First-principles data

[r2SCAN+rVV10] rock-salt ScBi in Fm-3m, interstitial H: binding energy of an extra hydrogen atom to the host lattice = -0.90 eV, relaxation volume of one H interstitial = 1.3 Å^3, net cell magnetic moment change ΔM for one added H atom = 0.00 Bohr magnetons
[r²SCAN] monoclinic CoNi8Ga3 in C2/m, H at an interstitial site (H_{i}): binding energy of an extra hydrogen atom to the host lattice = 0.36 eV, relaxation volume of one H interstitial = 1.9 Å^3, net cell magnetic moment change ΔM for one added H atom = -0.82 Bohr magnetons, net magnetic moment reduction caused by one added H atom = 0.82 Bohr magnetons
[r²SCAN] hexagonal LaMg2 in P6_3/mmc, H at an interstitial site (H_{i}) (remark: in a cell of 12 atoms): binding energy of an extra hydrogen atom to the host lattice = 0.56 eV, relaxation volume of one H interstitial = 3.2 Å^3
[r²SCAN] cubic Mg16CdAl12 in I-43m, H at an interstitial site (H_{i}): binding energy of an extra hydrogen atom to the host lattice = -0.32 eV, relaxation volume of one H interstitial = 1.9 Å^3, net cell magnetic moment change ΔM for one added H atom = 0.00 Bohr magnetons
[r²SCAN] α-MoGe2, H at an interstitial site (H_{i}): binding energy of an extra hydrogen atom to the host lattice = -0.72 eV, relaxation volume of one H interstitial = 3.3 Å^3, net cell magnetic moment change ΔM for one added H atom = 0.00 Bohr magnetons